Compound & Functional & Cell volume V (24 atoms) [Å³] & Volume per atom [Å³] \\
\hline
scheelite EuVO4 & r2SCAN & 295.7 & 12.32 \\